Simulation summary

| formula | space group | case | theory | remark | result |
|---|---|---|---|---|---|
| LaPdPt4 | P-6m2 | - | r2SCAN | - | distance between nearest platinum atoms 2.69 Å; first-neighbor distance r(Pd–Pt) 2.70 Å; first-neighbor distance r(La–Pd) 3.11 Å |
| CrCsGe₂Br₈ | P-3, No. 147 | - | r2SCAN with spin–orbit coupling | - | μ_orb of Cr (spins ∥ c) 0.009 μ_B; orbital magnetic moment of chromium with spins along the a axis 0.017 μ_B |
| Y₂BiO₂ (101) grown on Y₂O₃ (110) | - | - | r2SCAN+rVV10 | - | closest atomic contact across the interface 2.12 Å; interfacial dipole energy 0.23 eV |
| MoRuP2 | P63/mmc | (11-28) surface | r2SCAN | - | surface energy σ 1.60 J/m^2 |
| ScNiAgF₆ | P-31c, No. 163 | - | HSE06 | - | electronic dielectric constant 2.30; index of refraction (n) 1.52; Δn 0.048; reflectance R (hν < Eg) 0.042; electronic polarisability 9.21 Å³ per formula unit |
| In₂Ti₅C₃ | R-3m, No. 166 | - | isotropic Eliashberg theory in r2SCAN | - | superconducting critical temperature Tc (isotropic Migdal–Eliashberg, r2SCAN) 0.0 K |
| IrRh₂Hf₃ | P-3m1, No. 164 | - | r2SCAN | - | average Hf Bader charge 1.67 e; average Rh Bader charge -1.44 e; average Ir Bader charge -2.14 e |
| calcium zinc oxysulfide | P6₃mc, No. 186 | zinc vacancy | r2SCAN with HSE06 band edges | - | ε(-1/-2) − Ev 1.71 eV; Ec − ε(-1/-2) 2.33 eV |
| Nb2V3Mn | R-3m | - | r2SCAN | - | B 173 GPa |
| DyCsS₂ | R-3m, No. 166 | - | r2SCAN+rVV10 shifted to the HSE06 gap | - | refractive index perpendicular to the c axis at 589 nm 2.29; refractive index for 589 nm light polarised parallel to the c-axis 2.23 |
| chalcopyrite silver gallium diselenide | - | gallium interstitial, at the defect's most favorable μ limit | r2SCAN+rVV10 with HSE06 band edges | further charges may be stable | formation energy (charge +1, Fermi level at VBM) 1.66 eV; formation energy (charge 0, Fermi level at VBM) 3.08 eV |
| Mo₃Se₂S₄ | P-6m2, No. 187 | - | r2SCAN+rVV10 | has imaginary modes | wavenumber of the most imaginary phonon mode -12 cm-1; highest lattice vibrational frequency 466 cm-1 |
| Mn3Al5 | I4/mmm | - | r2SCAN | - | ρλ product along the least favorable axis 21.0 ×10⁻¹⁶ Ω m²; spin polarisation of the current -26 % |
| Ti₂K₃Cl₉ | Cmc2₁, No. 36 | - | r2SCAN+U+rVV10 | - | atomic volume 25.9 Å^3/atom |
| lead titanium oxide | R-3, No. 148 | temperature: 300 K | r2SCAN+rVV10 | - | frequency at which the normalised accumulated lattice thermal conductivity for 100 nm crystallites reaches 50% 51 cm-1; frequency at which the normalised accumulated lattice thermal conductivity for 100 nm crystallites reaches 90% 262 cm-1 |
| SnPt₆Fe | P4/mmm, No. 123 | - | r2SCAN | - | elastic modulus c11 315 GPa; elastic modulus c12 198 GPa; elastic modulus c13 191 GPa; elastic modulus c33 305 GPa; elastic modulus c44 81.9 GPa; elastic modulus c66 95.4 GPa |